DFT results

Compound	Space group	Functional	Result
CaPt5	P6/mmm, no. 191	DFT (PBEsol)	volume of the conventional unit cell 106.9 Å³; number of formula units Z 1
In2O	Pn-3m	SevenNet-l3i5 (machine-learned potential)	volume of the conventional unit cell (6 atoms) 144.3 Å³
C2Ge2Si3Zr	Cmm2, no. 35	DFT (PBE)	unit cell volume 263.9 Å³; number of atoms in the cell 16
AlGaMgS2SeTe	P1, no. 1	DFT (PBEsol)	volume of the conventional unit cell (Z = 1) 174.9 Å³; volume per atom 24.99 Å³
L12 AlCu3	-	WC	unit cell volume (4 atoms) 47.86 Å³
Ba3PbHf2O9	P4/mmm	PBE+rVV10L	unit cell volume 228.2 Å³; number of formula units Z 1
ordered Mg0.4Cd0.2Hg0.4Te	C2221, no. 20	HSE06 hybrid DFT	cell volume 1388 Å³; number of atoms in the cell 40
Cd4Cu2InS8Zn	P-42m, no. 111	r2SCAN meta-GGA	cell volume (Z = 1) 360.2 Å³
PtSiS	P213	DFT (PBEsol)	cell volume V (Z = 4) 191.9 Å³
GeIKO6	P312, no. 149	OFR2	unit cell volume 131.8 Å³; number of formula units Z 1
AgBa2O6Te	I4/m, no. 87	r2SCAN meta-GGA	unit cell volume 295.4 Å³; number of formula units Z 2
SeTeW	Pmmn, no. 59	r2SCAN+rVV10	volume of the conventional unit cell 280.6 Å³; number of formula units Z 4